Q: What does linear response in r²SCAN give for Sm3Bi7 [Immm]?
A: The electron-phonon coupling λ is 0.78.

Task: estimate the linear response in PBEsol result for ScWC2 [I4_1/amd, no. 141].
Answer: electron-phonon coupling λ 0.82